Computed values

At the revPBE level, perovskite SmScO3 shows a cell volume V (Z = 4) of 263.6 Å³.

According to GGA-PBEsol, InAl3Ga3P4Sb3 (No. 8) has a unit cell volume (28 atoms) of 678.4 Å³.

At the r²SCAN level, W3Mo3Ge2Si10 (P4mm) shows a volume of the unit cell (18 atoms) of 245.9 Å³.

According to r²SCAN, Sr8V6O19 (No. 47) has a unit cell volume (Z = 1) of 411.5 Å³.

According to GGA-PBEsol, Ni3Al3Si (No. 166) has a unit cell volume (hexagonal axes, 21 atoms) of 266.9 Å³ and a volume per atom of 12.71 Å³.

At the r2SCAN+rVV10 level, Br2·H2O (No. 63) shows a cell volume of 353.8 Å³, a number of atoms in the cell of 20 and a volume per atom of 17.69 Å³.

At the PET-MAD-S 1.6 (machine-learned potential) level, cubic K2SiF6 (No. 225) shows a cell volume V of 520.6 Å³, a number of atoms in the cell of 36 and a volume per atom of 14.46 Å³.

At the Stillinger-Weber (force field) level, Zn4S3Te (No. 160) shows a unit-cell volume (hexagonal axes) of 532.6 Å³ and a number of formula units Z of 3.

At the r²SCAN level, Ga4AlP4Sb (Imm2) shows a volume of the unit cell (20 atoms) of 436.8 Å³ and a volume per atom of 21.84 Å³.

According to GGA-PBE, Sr6CN2Te (No. 123) has a cell volume (10 atoms) of 263.5 Å³.

According to PET-MAD-S 1.6 (machine-learned potential), Sn6Se5Te (No. 164) has a unit-cell volume (Z = 1) of 338.8 Å³ and a volume per atom of 28.24 Å³.

At the r2SCAN+rVV10 level, KSr4Ti2Ta6Ru16Sn8 (No. 107) shows a unit-cell volume of 1497 Å³, a number of formula units Z of 2 and a volume per atom of 20.23 Å³.

At the PBE+D3 level, 1T-NiTe2 (P-3m1) (remark: D3 may have made this false) shows a volume of the unit cell (3 atoms) of 65.40 Å³.

At the SevenNet-0 (machine-learned potential) level, BaZrNi2Sb2 (No. 160) shows a volume of the conventional unit cell (hexagonal axes) of 446.7 Å³ and a number of atoms in the cell of 18.

At the PET-OMAD-S (machine-learned potential) level, TaMo2 (No. 139) shows a unit cell volume of 96.06 Å³ and a number of atoms in the cell of 6.

According to GGA-PBEsol, InN (No. 216) has a cell volume V (8 atoms) of 124.4 Å³.

At the LAK level, CrRuFeGa (No. 216) shows a unit cell volume of 214.9 Å³ and a number of formula units Z of 4.

At the r²SCAN level, NiGaSiH (No. 139) shows a cell volume V (16 atoms) of 181.8 Å³.

According to r2SCAN+rVV10, CsCd4As3 (No. 123) has a conventional cell volume of 218.2 Å³ and a number of atoms in the cell of 8.

According to r²SCAN, KNaLiAs (No. 31) has a volume of the unit cell of 213.4 Å³, a number of formula units Z of 2 and a volume per atom of 26.67 Å³.

According to r²SCAN, Nb2TaAu2 (Fmmm) has a conventional cell volume of 353.2 Å³ and a number of formula units Z of 4.

According to LDA, Rb2ScAlF4Cl4 (No. 139) has a cell volume V (24 atoms) of 477.8 Å³.

According to r²SCAN, Ir5Si3 (No. 55) has a unit cell volume of 219.4 Å³, a number of formula units Z of 2 and a volume per atom of 13.71 Å³.

According to MACE-MPA-0 (machine-learned potential), PtO (No. 225) has a unit-cell volume (8 atoms) of 100.4 Å³.

At the rev-vdW-DF2 level, PtSnMoS6 (No. 5) shows a cell volume V of 375.9 Å³ and a number of atoms in the cell of 18.

At the PET-OMAD-S (machine-learned potential) level, B2PSb (No. 160) shows a unit cell volume (hexagonal axes, Z = 3) of 174.8 Å³ and a volume per atom of 14.57 Å³.

At the GGA-PBEsol level, ZrIr (No. 123) shows a unit-cell volume of 34.58 Å³ and a number of formula units Z of 1.

According to MACE-MPA-0 (machine-learned potential), Ni3Cu3Al2 (R-3m) has a unit cell volume (hexagonal axes, 24 atoms) of 286.1 Å³.

At the GGA-PBEsol level, Cs2MgBrCl3 (No. 71) shows a unit-cell volume of 450.1 Å³, a number of formula units Z of 2 and a volume per atom of 32.15 Å³.

According to vdW-DF2, Al3NPAs (No. 156) has a unit cell volume of 226.2 Å³ and a number of atoms in the cell of 12.

At the GGA-PBEsol level, PtAu4Ag (Cmc21) shows a unit-cell volume of 397.6 Å³ and a number of formula units Z of 4.

At the MACE-MPA-0 (machine-learned potential) level, Cu2ZnGa2Se5 (No. 8) shows a cell volume V (Z = 2) of 458.3 Å³.